{"compound": "Ti5Pb5O14", "space_group": "No. 1", "system": "substitutional fluorine impurity at the oxygen site (F_O), 1a site, fractional coordinates 0.42, 0.78, 0.89, growth limit where the defect forms most readily", "method": "r2SCAN with HSE06 band edges", "remark": "further charges may be stable", "E_form at the VBM (q = +1) [eV]": 0.36}
{"compound": "MoLa6O12", "space_group": "No. 148", "system": "substitutional fluorine impurity at the oxygen site (F_O), 18f position, fractional coordinates 0.04, 0.18, 0.89, synthesis conditions most favouring the defect", "method": "r2SCAN with HSE06 band edges", "remark": "further charges may be stable", "E_form at the VBM (q = +1) [eV]": -2.48, "E_form at the VBM (q = 0) [eV]": 0.18}
{"compound": "SnHf3Sr4O12", "space_group": "No. 2", "system": "substitutional fluorine impurity at the oxygen site (F_O), 2i site, fractional coordinates 0.29, 0.78, 0.03, growth regime where this defect forms most readily", "method": "r2SCAN with HSE06 band edges", "remark": "further charges may be stable", "E_form at the VBM (q = +1) [eV]": -2.54}
{"compound": "disilicon dinitride oxide", "space_group": "No. 36", "system": "tantalum in an interstitial position (Ta_i), at the defect's most favorable μ limit", "method": "r2SCAN with HSE06 band edges", "remark": "further charges may be stable", "E_form at the VBM (q = -3) [eV]": 23.53}
{"compound": "orthorhombic dicalcium stannide", "system": "substitutional lanthanum impurity at the calcium site (La_Ca), Wyckoff position 4c at (0.02, 0.25, 0.18), growth conditions giving the defect its lowest formation energy", "method": "r2SCAN with HSE06 band edges", "remark": "further charges may be stable", "E_form at the VBM (q = +1) [eV]": -0.06}